DFT results

rhombohedral SrPb₃S₄ (No. 166) / LDA / volume of the conventional unit cell (hexagonal axes): 608.8 Å³ / number of atoms in the cell: 24
rhombohedral BaBiSbB₂O₇ (No. 146) / r2SCAN / conventional cell volume (hexagonal axes, Z = 3): 510.5 Å³